{"compound": "sodium indium oxide (NaInO2)", "space_group": "R-3m", "method": "DFT-PBEsol", "unit cell volume (hexagonal axes, 12 atoms) [Å³]": 182.6}
{"compound": "cesium sodium uranium telluride (Cs3NaU2Te6)", "space_group": "C2/m", "method": "r2SCAN+rVV10", "conventional cell volume [Å³]": 963.4, "number of formula units Z": 2}
{"compound": "cubic NaO4Cl", "method": "MACE-MPA-0 (machine-learned potential)", "cell volume V [Å³]": 393.1, "number of atoms in the cell": 24}
{"compound": "TiSiC2", "space_group": "P6_3mc", "method": "DFT-PBEsol", "unit-cell volume [Å³]": 92.37, "number of atoms in the cell": 8, "volume per atom [Å³]": 11.55}
{"compound": "SrCo2P2", "space_group": "I4/mmm", "method": "DFT-PBEsol", "cell volume [Å³]": 158.8, "number of atoms in the cell": 10, "volume per atom [Å³]": 15.88}
{"compound": "cesium lithium lead chloride (CsLi4Pb2Cl13)", "space_group": "P-1", "method": "DFT-r2SCAN", "unit cell volume (20 atoms) [Å³]": 510.8}
{"compound": "rock-salt LiBr", "space_group": "Fm-3m", "method": "DFT-r2SCAN", "cell volume [Å³]": 164.6, "number of atoms in the cell": 8}
{"compound": "Mg3BeSe4", "space_group": "P-43m", "method": "r2SCAN+rVV10", "cell volume V (8 atoms) [Å³]": 188.6}